Calculated properties

Calculations on rock-salt SnSb with PBE yield a unit cell volume (8 atoms) of 237.9 Å³. Calculations on monoclinic SiSSe (space group C2/m) with rVV10 yield a unit cell volume (12 atoms) of 316.2 Å³. With r2SCAN, we obtain for tetragonal NbThGe (space group I4/mmm) a volume of the unit cell of 272.8 Å³ and a number of atoms in the cell of 12. Calculations on monoclinic In2Te (space group C2/m) with PBEsol yield a unit cell volume (12 atoms) of 353.2 Å³. With r2SCAN+rVV10, we obtain for trigonal PdSrTeO6 (space group P312) a cell volume V of 125.1 Å³ and a number of atoms in the cell of 9. With r2SCAN, we obtain for orthorhombic Al4P3Sb (space group Amm2) a unit cell volume of 360.6 Å³ and a number of atoms in the cell of 16. Calculations on cubic PdV4Nb3 (space group Im-3m) with r2SCAN+rVV10 yield a cell volume of 243.0 Å³ and a number of formula units Z of 2. With r2SCAN, we obtain for Ti4Au2CN (space group P-3m1) a unit cell volume (Z = 1) of 108.6 Å³. With PET-OMat-S (machine-learned potential), we obtain for In4SbP3 (space group P-43m) a volume of the conventional unit cell (8 atoms) of 230.7 Å³. Calculations on MAX-phase InZr2N with PBEsol yield a unit cell volume (Z = 2) of 136.3 Å³. With LDA, we obtain for Ag5InBiO6 (space group P312) a volume of the unit cell (Z = 1) of 186.0 Å³. Calculations on monoclinic HgLiNaTe2 (space group C2/m) with r2SCAN+rVV10 yield a conventional cell volume of 586.2 Å³ and a number of formula units Z of 4. Calculations on monoclinic RaN2 (space group C2/c) with r2SCAN yield a volume of the conventional unit cell of 242.1 Å³ and a number of atoms in the cell of 12. Calculations on Pt8Cd (space group I4/mmm) with r2SCAN yield a cell volume V (Z = 2) of 281.0 Å³ and a volume per atom of 15.61 Å³. Calculations on tetragonal Mg4Rb2KCsP4 (space group I4mm) with r2SCAN yield a unit cell volume of 649.4 Å³ and a number of atoms in the cell of 24. Calculations on B2 CsI with r2SCAN yield a volume of the unit cell (Z = 1) of 98.21 Å³. With r2SCAN+rVV10, we obtain for Bi3InS6 (space group P21/m) a unit cell volume of 490.0 Å³ and a number of atoms in the cell of 20. Calculations on orthorhombic Sr6SiGeO2 (space group Imm2) with PBEsol yield a cell volume V of 501.2 Å³, a number of formula units Z of 2 and a volume per atom of 25.06 Å³. With r2SCAN+D3(BJ), we obtain for ZrSn3S7Se (space group Pm) a volume of the unit cell of 281.4 Å³ and a number of formula units Z of 1. Calculations on trigonal Cd2NF (space group P-3m1) with PET-MAD-S 1.6 (machine-learned potential) yield a unit-cell volume (4 atoms) of 58.03 Å³ and a volume per atom of 14.51 Å³. Calculations on tetragonal Co2AcSi2 (space group I4/mmm) with r2SCAN yield a cell volume V (10 atoms) of 176.3 Å³. With optB88-vdW, we obtain for trigonal Zn2MgO3 (space group P-3m1) a volume of the conventional unit cell (Z = 1) of 59.49 Å³. Calculations on HfVBr6 (space group P-31m) with optPBE-vdW yield a unit cell volume (Z = 1) of 249.8 Å³ and a volume per atom of 31.23 Å³. Calculations on InAl3Bi4 (space group P3m1) with PBEsol yield a unit cell volume (8 atoms) of 267.3 Å³ and a volume per atom of 33.42 Å³.